First-principles data

FePd in R-3m
functional: WC
magnetic moment: 3.24 μB per formula unit

Sc₇Hg₂Te₂ in Imm2, No. 44
functional: r2SCAN
remark: the magnetic order is undecided
magnetic moment: 2.21 μB per formula unit

Pr₅AgSn₃ in P6₃/mcm, No. 193
functional: r²SCAN+rVV10
remark: 4f moments left out
magnetic moment: 1.92 μB per formula unit

Y2In in P63/mmc
functional: r²SCAN+rVV10
magnetic moment: 0.9 μB per formula unit

Sc₄SbS₃ in R3̄m, No. 166
functional: r²SCAN+rVV10
magnetic moment: 0.00 μB per formula unit

Ag2RuBr6 in R-3
functional: PBEsol+SOC
magnetic moment: 1.83 μB per formula unit

CoPtF6 in P-31c
functional: HSE06
magnetic moment: 3.00 μB per formula unit

Sr₇In₃N₂ in Cmmm, No. 65
functional: r2SCAN
magnetic moment: 0.00 μB per formula unit

Heusler YAu₂In in Fm3̄m, No. 225
functional: r2SCAN
magnetic moment: 0.00 μB per formula unit

L12 Ni3Fe in Pm-3m
functional: WC
magnetic moment: 4.76 μB per formula unit

MnFe₂Ga in Fm3̄m, No. 225
functional: PBEsol
remark: not the ground state
magnetic moment: 2.05 μB per formula unit

Ca₃LaSb₃ in R3c, No. 161
functional: r²SCAN+rVV10
magnetic moment: 0.00 μB per formula unit